Simulation summary

HSE06 + spin-orbit coupling gives electrons in Ca4GeS5 (space group I4) a peak thermoelectric power factor per relaxation time at room temperature of 11 ×10¹⁰ W/(m K² s), a peak thermoelectric power factor per relaxation time at 600 K of 45 ×10¹⁰ W/(m K² s) and a peak thermoelectric power factor per relaxation time at 900 K of 79 ×10¹⁰ W/(m K² s).